At the PBEsol level, YTi₃O₆ [R3] shows a unit cell volume (hexagonal axes) of 331.3 Å³ and a number of atoms in the cell of 30.
At the PBE level, GdPd₂P₂ [I4/mmm] shows a unit cell volume (Z = 2) of 168.9 Å³.
According to PET-MAD-S 1.6 (machine-learned potential), TiTa₄NbC₆ [P3m1] has a unit cell volume (Z = 1) of 131.7 Å³.
According to r2SCAN, potassium pyrophosphate (K₄P₂O₇) [Cm] has a unit cell volume (Z = 2) of 441.0 Å³.
According to r2SCAN, Ge3Si4 [R-3m] has a unit cell volume (hexagonal axes, Z = 6) of 888.3 Å³.
At the OFR2 level, strontium telluride (SrTe) [P6₃/mmc] shows a unit cell volume (4 atoms) of 146.9 Å³ and a volume per atom of 36.73 Å³.
According to GAM, Ca₄BiTe₂Br [I4/mmm] has a unit cell volume of 551.4 Å³ and a number of formula units Z of 2.
According to LDA, Mg₂YCP [P4mm] has a unit cell volume of 86.29 Å³ and a number of atoms in the cell of 5.
According to MACE-MPA-0 (machine-learned potential), Nb2CrMnP2 [Pmn21] has a unit cell volume of 159.2 Å³ and a number of formula units Z of 2.
According to PBEsol, CrCo₇ [P4/mmm] (remark: doubtful) has a unit cell volume of 82.69 Å³ and a number of formula units Z of 1.
At the r2SCAN level, Dy₁₂Ge₂Si₁₀O₄₁ [C2/m] shows a unit cell volume of 1728 Å³ and a number of atoms in the cell of 130.
According to EAM (force field), Fe₃Pd₅ [Cmmm] has a unit cell volume of 218.8 Å³ and a number of atoms in the cell of 16.
At the HISS level, BaPt₂As [I4̄2d] shows a unit cell volume of 441.1 Å³ and a number of atoms in the cell of 16.
At the r2SCAN+U level, CoPtTeO₆ [P4₂nm] shows a unit cell volume of 197.1 Å³ and a number of formula units Z of 2.
At the MACE-MPA-0 (machine-learned potential) level, AuAg₉InBi [Pm] shows a unit cell volume of 233.5 Å³, a number of atoms in the cell of 12 and a volume per atom of 19.46 Å³.
At the r2SCAN+U level, Ca₂FeMoO₆ [P1̄] shows a unit cell volume of 232.6 Å³, a number of formula units Z of 2 and a volume per atom of 11.63 Å³.
At the r2SCAN level, Ni7Pd [Fm-3m] shows a unit cell volume (Z = 4) of 357.8 Å³.
According to GFN1-xTB (tight binding), Nb₂S₅ [I4/mmm] has a unit cell volume of 455.7 Å³ and a number of atoms in the cell of 14.
At the r2SCAN+SOC level, LaRh₂Pt₃ [Cmmm] shows a unit cell volume (Z = 2) of 217.1 Å³.
According to SevenNet-l3i5+D3(BJ) (machine-learned potential), cubic perovskite cesium cadmium chloride has a unit cell volume of 146.3 Å³ and a number of formula units Z of 1.
According to LDA, NaLaScTaO₆ [Pc] has a unit cell volume of 243.4 Å³ and a number of formula units Z of 2.
At the SevenNet-l3i5 (machine-learned potential) level, YNiHgSi₂ [I4̄m2] shows a unit cell volume of 177.9 Å³ and a number of atoms in the cell of 10.
At the r2SCAN level, RbNbWO₆ [Imma] shows a unit cell volume (Z = 4) of 557.3 Å³.
At the LDA level, CuPd₂In [Fm3̄m] shows a unit cell volume (16 atoms) of 232.4 Å³.
At the rVV10 level, CCl₃F [Pnma] shows a unit cell volume (20 atoms) of 433.1 Å³.
According to PBEsol, yttrium dialuminide (YAl₂) [P6₃/mmc] has a unit cell volume (12 atoms) of 238.4 Å³.
At the PBEsol level, Ir₂CuAl [P3m1] shows a unit cell volume of 53.90 Å³ and a number of formula units Z of 1.
At the HSE06+D3(BJ) level, Ti₂PtS₃Se₃ [P3m1] shows a unit cell volume (9 atoms) of 173.5 Å³.
At the vdW-DF-C09 level, Hg₃Se₂S [Cm] shows a unit cell volume of 337.9 Å³ and a number of atoms in the cell of 12.
According to r2SCAN, Mn5RhAs3 [Amm2] has a unit cell volume of 279.0 Å³ and a number of formula units Z of 2.
According to PBE, silica (SiO₂) [C2] has a unit cell volume of 419.3 Å³, a number of formula units Z of 8 and a volume per atom of 17.47 Å³.
At the PET-OMat-S (machine-learned potential) level, Ga₅NAs₄ [Imm2] shows a unit cell volume (Z = 2) of 417.7 Å³.